Computed values

When LaCeO2 (space group P-6m2) is calculated with r²SCAN, the volume of the conventional unit cell is 78.96 Å³, the number of atoms in the cell is 4 and the volume per atom is 19.74 Å³.
When C2HfSi (space group P3m1) is calculated with PBE, the cell volume is 53.10 Å³ and the number of atoms in the cell is 4.
When CuGa4InO8 (space group F-43m) is calculated with MACE-MPA-0 (machine-learned potential), the conventional cell volume is 634.3 Å³ and the number of formula units Z is 4.
We ran r²SCAN on PbSn5Se6 (space group C2/m) and found that its unit cell volume is 661.7 Å³, its number of atoms in the cell is 24 and its volume per atom is 27.57 Å³.
When Al5As3N2 (space group Imm2) is calculated with LDA, the volume of the conventional unit cell (20 atoms) is 327.4 Å³.
When N2TiV (space group R-3m) is calculated with GFN1-xTB (tight binding), the volume of the conventional unit cell (hexagonal axes, 12 atoms) is 100.4 Å³.
We ran PBEsol on Ni8Sn3 (space group C2/m) and found that its cell volume V is 280.2 Å³, its number of formula units Z is 2 and its volume per atom is 12.74 Å³.
When MoV2 (space group Fd-3m) is calculated with PBE, the unit cell volume is 343.7 Å³ and the number of atoms in the cell is 24.
We ran r²SCAN+rVV10 on GaMnPd (space group P6_3/mmc) and found that its unit cell volume is 88.38 Å³ and its number of atoms in the cell is 6.
When Sr2TeO5 (space group Cmcm) is calculated with r²SCAN, the unit cell volume (Z = 4) is 543.0 Å³ and the volume per atom is 16.97 Å³.
When K2Pt (space group I4/mcm) is calculated with r²SCAN, the volume of the unit cell (Z = 4) is 380.9 Å³.
When LiIO3 (space group P63) is calculated with r²SCAN+rVV10, the unit-cell volume (Z = 2) is 129.2 Å³.
When Sr2CaS3 (space group P-3m1) is calculated with PBEsol, the cell volume V (6 atoms) is 150.8 Å³.
We ran PBE on B2Co13La3 (space group P6/mmm) and found that its volume of the unit cell is 242.6 Å³ and its number of formula units Z is 1.
When AlCr2CuS6 (space group R3) is calculated with PBEsol, the volume of the unit cell (hexagonal axes, 30 atoms) is 494.4 Å³.
We ran EAM (force field) on Ti3Mo2Cu5 (space group P3m1) and found that its volume of the conventional unit cell is 151.3 Å³ and its number of formula units Z is 1.
When C2GeSi (space group C2/m) is calculated with PBE, the volume of the unit cell is 181.7 Å³ and the number of formula units Z is 4.
We ran r²SCAN on beta-SrSi2 (space group I41/amd) and found that its cell volume (12 atoms) is 273.4 Å³.
When KBiGeS4 (space group P21/c) is calculated with r²SCAN+rVV10, the unit cell volume (Z = 4) is 723.5 Å³ and the volume per atom is 25.84 Å³.
When CNb (space group Pm-3m) is calculated with LDA, the unit cell volume (6 atoms) is 79.67 Å³.
When NiMo5 (space group Cmmm) is calculated with SevenNet-l3i5 (machine-learned potential), the conventional cell volume (Z = 2) is 182.5 Å³.
When ScNbS4 (space group P2) is calculated with r²SCAN, the unit cell volume is 134.5 Å³ and the number of atoms in the cell is 6.
We ran PET-OMAD-S (machine-learned potential) on Zn5S2Se2Te (space group P-1) and found that its unit-cell volume is 184.9 Å³ and its number of formula units Z is 1.
We ran MACE-MPA-0 (machine-learned potential) on CdInSSb (space group R3m) and found that its cell volume (hexagonal axes, Z = 3) is 374.9 Å³ and its volume per atom is 31.25 Å³.
When FeO4Ta (space group F222) is calculated with vdW-DF-cx, the volume of the unit cell (24 atoms) is 293.8 Å³.
We ran r²SCAN+rVV10 on BrFr3H2 (space group P-3m1) and found that its unit cell volume (Z = 1) is 229.2 Å³.
We ran vdW-DF-cx on Br2MnO2Ti (space group Pmm2) and found that its cell volume (6 atoms) is 110.6 Å³.
When Ni3O12SrV4 (space group P-1) is calculated with PBE+U, the cell volume V is 208.8 Å³ and the number of atoms in the cell is 20.
We ran PBEsol on CGePbSi (space group P3m1) and found that its conventional cell volume is 78.66 Å³, its number of formula units Z is 1 and its volume per atom is 19.66 Å³.
We ran r²SCAN on IrMnP (space group Pnma) and found that its volume of the conventional unit cell is 164.8 Å³ and its number of formula units Z is 4.
When vacancy-ordered double perovskite Cl6Rb2Sn is calculated with PBE, the conventional cell volume is 1140 Å³ and the number of formula units Z is 4.
We ran r²SCAN on GaNi2Zn (space group P4/mmm) and found that its volume of the unit cell is 47.00 Å³ and its number of formula units Z is 1.